Simulation summary

NiPtCr2O6 (R3, no. 146); r2SCAN+U (remark: the magnetic order is undecided); largest atomic moment 2.39 μB; magnetisation 0.23 T; lead of parallel spins over the best other order -24 meV per magnetic atom
HgCdTe2(112) [zincblende (110)]/HfS2(0001) stack; r2SCAN+rVV10; work of separation 0.195 J/m²; shortest distance across 3.60 Å; interface dipole -0.168 eV